Calculated properties

r2SCAN predicts that a (001) slab of X2 phase yttrium oxyorthosilicate (terminated by Y over O and O, from the bulk band edges) has a surface electron affinity of 0.40 eV. r2SCAN+rVV10 gives the (110) surface of Al2TeSe4 in I4/m (ending in half a plane of Te over Se, from the bulk band edges) a surface electron affinity of 3.66 eV. r2SCAN gives a (100) slab of CrNa2KO4 in I-42m, #121 (thickness t = 11.5 Å) a surface electron affinity of 3.79 eV. HSE06 predicts that a (011) slab of potassium chlorate(V) in Pnma, #62 (terminated by O over K, from the bulk band edges) has a surface electron affinity of 0.33 eV. r2SCAN predicts that a (103) slab of copper cadmium germanium sulfide in I-42m, #121 (terminated by Cu over S, from the bulk band edges) has a surface electron affinity of 4.42 eV. HSE06 gives a (101) slab of Mg2SmH7 in P4_12_12, #92 (terminated by half a plane of H over MgH2 (out of Mg2H3), Mg2H2 (out of Mg2H3) and Mg, from the bulk band edges) (remark: 4f levels left out) a surface electron affinity of 1.92 eV. HSE06 gives a (331) slab of RuMg2H6 in Fm-3m, #225 (terminated by 2 H (out of MgH3) over MgH (out of MgH3) and Ru, from the bulk band edges) a surface electron affinity of 2.38 eV. HSE06 gives a (001) slab of GaCuGeTe4 in I-4, #82 (terminated by 2 Te over CuGe, from the bulk band edges) a surface electron affinity of 4.46 eV.